[r2SCAN] Y4MnOSe6 (P63mc), neutral Se vacancy, site 6c at 0.13 0.87 0.06, Se-rich: formation enthalpy = 3.7 eV
[r2SCAN] Rh₅Sc₂SiB₂ (P4/mbm), neutral vacancy on the rhodium sublattice, site 2c at 0 0.5 0.5, Rh-rich: formation enthalpy = 2.5 eV
[HSE06+D3(BJ)] ordered SnS₀.₇₅Se₀.₅Te₀.₇₅ (P3m1), neutral vacancy on the tin sublattice (site 2 of 4), 36-atom cell, from the pure elements (remark: doubtful: it includes the strain energy of another functional's geometry): formation enthalpy = 0.5 eV
[PBEsol] Pd6CuBi (P4/mmm), neutral Pd vacancy (next to 4 Cu and 8 Pd), 32-atom cell, from the pure elements: formation enthalpy = 1.5 eV
[MACE-MPA-0 (machine-learned potential)] ZnPt₉Sc₂ (P4/mmm), neutral vacancy on the scandium sublattice, 24-atom cell, from the pure elements: formation enthalpy = 5.2 eV
[r2SCAN] Be2SeTe (P-4m2), neutral Be interstitial, 32-atom cell, from the pure elements: formation enthalpy = 4.5 eV
[PBEsol] Pt₉Mg₂Ca (R-3m), neutral vacancy on the platinum sublattice (6-fold site), 36-atom cell, from the pure elements (remark: doubtful: it relaxed to a cell whose proportions differ from the given one's by over 8%): formation enthalpy = 1.9 eV
[r2SCAN+U] Fe₂O₅Te (P2₁/c), neutral vacancy on the iron sublattice, site 4e at 0.18 0.04 0.09, Fe-rich: formation enthalpy = 6.4 eV